Simulation summary

[DFT (r2SCAN)] BaSi2P2 (P4_2mc): rms displacement of Ba along c at 298 K = 0.103 Å, 298 K rms displacement ⟨u_⊥c²⟩^(1/2) of barium atoms = 0.110 Å, rms displacement of Si along c at 298 K = 0.081 Å, 298 K rms displacement ⟨u_⊥c²⟩^(1/2) of silicon atoms = 0.082 Å, rms displacement of P along c at 298 K = 0.095 Å, 298 K rms displacement ⟨u_⊥c²⟩^(1/2) of phosphorus atoms = 0.084 Å
[DFT (r2SCAN)] Pt5Pd2Nb (I4/mmm): average net Bader charge per Nb atom = 1.77 e, average net Bader charge per Pd atom = 0.06 e, average net Bader charge per Pt atom = -0.38 e
[r2SCAN+rVV10] Ge4Te3Se (R3m), point defect V_Te×, Te-rich growth conditions: change in net magnetisation = 0.0 μB
[hybrid DFT (HSE06)] MgPd2Zn3 (P6/mmm): lowest zone-center optical phonon frequency (negative if imaginary) = 26.66 1/cm
[r2SCAN+rVV10] ULa2Na3Te6 (C2/m): U–Te nearest-neighbor distance = 3.18 Å, La–Te nearest-neighbor distance = 3.22 Å, Na–Te nearest-neighbor distance = 3.24 Å
[hybrid DFT (HSE06)] PtRh2Ir (P4/mmm) (remark: doubtful: it includes the strain energy of another functional's geometry): enthalpy of formation = -0.04 eV per atom
[DFT (r2SCAN)] MoTa3 (P2_1/m): interband ε2 at 3 eV = 19, interband ε2 at 5 eV = 17
[DFT (r2SCAN)] Ga2La6Ge (Immm): magnetization = 0.020 T, spin polarization P at the Fermi energy = 1 %
[MACE-MPA-0 (machine-learned potential)] ScCdPt4 (F-43m): lowest zone-center optical phonon frequency (negative if imaginary) = -40.30 1/cm
[DFT-PBEsol] Nb2VRh (P4/mmm) (remark: without LO-TO splitting): ω_max(Γ) = 272 1/cm
[r2SCAN+rVV10] triclinic IrTe2 (P-1): avg. Bader vol. (Ir) = 20.1 Å^3, avg. Bader vol. (Te) = 26.4 Å^3
[DFT (r2SCAN)] Ga6PtMg (C2/m): interband ε2 at 3 eV = 15, interband ε2 at 5 eV = 4.4
[r2SCAN+U] NpK2Br2Cl4 (I4/mmm): calculated energy gap = 2.46 eV
[r2SCANh] Rb4NaLu3Ta2O12 (P21): enthalpy of formation = -2.95 eV per atom
[r2SCAN+D3(BJ)-ATM] (11-20) Al2In2BAs5 surface (R3m), 8.0 Å thick layer (remark: doubtful: it includes the strain energy of another functional's geometry): surface formation energy = 0.56 J m-2
[DFT (r2SCAN)] rock-salt ScN (Fm-3m), +4.5% uniaxial strain along [111]: lowest zone-center optical phonon frequency (negative if imaginary) = 263.2 1/cm